Computed values

Calculations on CaGeO5Pb [C2/c] with HSE06 yield a calculated E_g (direct) of 3.17 eV, a calculated band gap with SOC of 2.96 eV and a calculated smallest same-k valence-to-conduction gap with SOC of 3.19 eV.
With r2SCAN+rVV10, we obtain for Al3Cl12Dy [P3_112] (remark: 4f levels left out) a calculated E_g (direct) of 4.73 eV.
Calculations on AgCl4Cu2Na [I-42m] with r2SCAN yield a calculated E_g (direct) of 1.17 eV.
With HSE06, we obtain for BiEuNO5 [Cm] a calculated E_g (direct) of 0.40 eV.
With HSE06, we obtain for Al2C3N6 [R-3c] a calculated E_g (direct) of 4.25 eV, a ρ of 2.46 g/cm³ and an E_compound − E_competing phases of 134 meV per atom.
With GW (G₀W₀@r2SCAN), we obtain for Co2InNb2Sb [I-42d] a calculated E_g (direct) of 0.91 eV, a quasiparticle weight at the valence band maximum of 0.74, a quasiparticle weight at the conduction band minimum of 0.74, a calculated band gap with SOC of 0.86 eV and a calculated smallest same-k valence-to-conduction gap with SOC of 0.86 eV.
With HSE06, we obtain for C4H14N2O6S2Zn [C2/c] a calculated E_g (direct) of 6.26 eV and a calculated band gap with SOC of 6.23 eV.
Calculations on Al4Be6C11N4Si8 [P3m1] with HSEsol yield a calculated E_g (direct) of 3.64 eV, a ρ of 3.13 g/cm³ and an E_compound − E_competing phases of 38 meV per atom.
Calculations on AlGaS2Te [Cmc2_1] with HSE06+D3 yield a calculated E_g (direct) of 2.33 eV, a ρ of 4.43 g/cm³ and an E_compound − E_competing phases of 91 meV per atom.
Experimentally, LiTaO3 (R3c) has a smallest direct gap of 4.9 eV (298 K). Calculations on ferroelectric lithium tantalate [R3c] (on the r2SCAN structure) with G₀W₀@PBE yield a calculated E_g (direct) of 5.71 eV.
Calculations on RbBa4Sb3O [I4/mcm] with HSE06 yield a calculated E_g (direct) of 1.66 eV, a calculated band gap with SOC of 1.52 eV and a calculated smallest same-k valence-to-conduction gap with SOC of 1.62 eV.
Calculations on As3LaZn3 [P6_3/m] with HSE06 yield a calculated E_g (direct) of 1.17 eV and a calculated band gap with SOC of 0.84 eV.
Calculations on Bi13O20 [I23] with HSE06 yield a calculated E_g (direct) of 2.27 eV.
With HSE06, we obtain for Br2F12Pb7 [P-6] a calculated E_g (direct) of 5.22 eV, a calculated band gap with SOC of 4.66 eV and a calculated smallest same-k valence-to-conduction gap with SOC of 4.76 eV.
Calculations on NaYPd6O8 [Pm-3] with HSE06 yield a calculated E_g (direct) of 0.47 eV, a calculated band gap with SOC of 0.39 eV and a calculated smallest same-k valence-to-conduction gap with SOC of 0.39 eV.
Calculations on S18Zn19 [P3m1] with HSE06 yield a calculated E_g (direct) of 2.17 eV.
With HSE06, we obtain for RbZnCl3 [Cmc21] a calculated E_g (direct) of 5.85 eV and a calculated band gap with SOC of 5.83 eV.
With HSE06, we obtain for Ba2O6RhSr [Fm-3m] a calculated E_g (direct) of 1.22 eV.
With r2SCAN, we obtain for beta-BaCu4S3 a calculated E_g (direct) of 0.46 eV.
Calculations on As2CdLi2Mg [P-4m2] with HSE06 yield a calculated E_g (direct) of 1.56 eV and a calculated band gap with SOC of 1.47 eV.
With HSE06, we obtain for AgLaSeTe [R-3m] a calculated E_g (direct) of 2.28 eV, a calculated band gap with SOC of 2.01 eV and a calculated smallest same-k valence-to-conduction gap with SOC of 2.04 eV.
With PBE, we obtain for Mn3O8Ta2 [I4_1/a] a calculated E_g (direct) of 1.62 eV.
Calculations on As2I3PSr6 [C2/m] with HSE06 yield a calculated E_g (direct) of 2.30 eV, a calculated band gap with SOC of 2.07 eV and a calculated smallest same-k valence-to-conduction gap with SOC of 2.28 eV.
With HSE06, we obtain for NaAg3F6 [Amm2] a calculated E_g (direct) of 0.77 eV.